| compound | symmetry | functional | superconducting temperature by anisotropic Eliashberg theory in r2SCAN [K] |
|---|---|---|---|
| Ti2Ge2N5 | P-3m1 | anisotropic Eliashberg theory in r²SCAN | 6.3 |